Calculated properties

Calculations on Ge5TeSe4 (space group C2/m) with r²SCAN+rVV10 yield a ρ$_{calc}$ of 5.89 g/cm3, a decomposition energy ΔE$_d$ (compound minus competing phases) of 81 meV atom⁻¹ and an E$_{coh}$ of 3.49 eV per atom.

With r²SCAN with HSE06 band edges, we obtain for Sb$_{Sn}$ in wurtz-kesterite SnZnLi$_2$Se$_4$ a no. of unpaired e⁻ (charge +1) of 0.00, a no. of unpaired e⁻ (charge 0) of 1 and a no. of unpaired e⁻ (charge -1) of 0.00.

With GGA-PBEsol, we obtain for Ca$_2$Sr$_2$SO$_3$ (space group Imm2) a direction-averaged hole mass m$_h$ (harmonic mean) of 1.065 m_0 and an ω$_{max}$(Γ) of the simulation cell of 412.7 1/cm.

Calculations on C$_{18}$H$_{42}$B$_{20}$ (space group P$\bar{1}$) with HSE06 hybrid DFT yield a calculated E$_{gap}$ of 5.7 eV.

Calculations on PtTiSr$_2$O$_6$ (space group I4/m) with N12 yield an average volume per atom of 12 Å3/atom.

With r²SCAN+rVV10 with HSE06 band edges, we obtain for a rhombohedral Bi$_4$Se$_3$(0001) contact on trigonal Si$_3$N$_4$(10$\bar{1}$0) (remark: this method failed a lab check: a barrier's change between two metals on one substrate) a Schottky barrier Φ$_n$ of 4.21 eV and a Schottky barrier Φ$_p$ of 1.93 eV.

With r2SCAN meta-GGA, we obtain for AlHf$_4$C$_2$Se (space group P$\bar{6}$m2) (+0.75% biaxial strain in the (0001) plane) an average volume per atom of 16 Å3/atom.

Calculations on rock salt PbSe (space group Fm$\bar{3}$m) (on the r2SCAN+rVV10 structure) with r²SCAN+rVV10 with independent particles and r²SCAN+rVV10's gap yield a high-frequency dielectric constant ε$_∞$ of 17.7. Experimentally, it has an electronic permittivity of 22.9 (NaCl type, 300 K).

With r²SCAN+rVV10, we obtain for SrAgVTe3 (space group P21/m) a heat of formation of -0.9 eV per atom.

Calculations on Y3Co4B4N3 (space group I4/mmm) with r2SCAN meta-GGA yield a modulus of rigidity of 115 GPa, an elastic modulus (E) of 293 GPa, a Poisson's ratio ν of 0.27, a ρ$_{calc}$ of 6.47 g/cm3, an inverse volume compressibility of 215 GPa and a universal anisotropy index A^U of 0.21.

Calculations on IO$_2$F (space group P2$_1$2$_1$2$_1$) with r²SCAN+rVV10 and r²SCAN yield an α$_h$ of 4.11, a hole polaron stabilization energy of 233 meV, a polaron effective mass m$_p$* (holes) of 6.7 m_0 and an effective longitudinal optical phonon frequency of 54 meV.

With r2SCAN meta-GGA, we obtain for a (1 0 3)-oriented Pt$_2$Pd$_2$Co surface (space group I4/mmm) (half a layer of Co termination above Pt) a magnetic moment within the atomic spheres of the uppermost Co atoms of 2.26 μB and a magnetic moment within the atomic spheres of the uppermost Pt atoms of 0.36 μB.

Calculations on InScGeBr$_6$ (space group P312) with r²SCAN+rVV10 yield a Bader volume averaged over Sc sites of 10.5 Å^3, a Bader volume averaged over In sites of 30.6 Å^3, a Bader volume averaged over Ge sites of 17.3 Å^3 and a Bader volume averaged over Br sites of 38.4 Å^3.

Calculations on SnNiSm$_2$O$_6$ (space group P2$_1$/c) with r²SCAN+U yield an average volume per atom of 12 Å3/atom.

Calculations on NbOICl$_2$ (space group C2) with HSE06 hybrid DFT yield a calculated E$_{gap}$ of 2.0 eV.

Calculations on KS$_2$AtO$_8$ (space group C2/m) with r2SCAN meta-GGA yield an absolute value of the nuclear quadrupole coupling constant of sulfur of 9.07 MHz, a highest NQR transition frequency for S of 4.67 MHz, a V$_{zz}$ at the At nucleus of -492 ×10²¹ V/m² and an EFG asymmetry (At) of 0.06.